Simulation summary

CdGeAsP [I2₁2₁2₁] by r²SCAN -> high-frequency dielectric constant ε∞ (r2SCAN) 12.42
AgCuIn2Te4 [I-4] by HSE06 -> calculated smallest direct gap 0.925 eV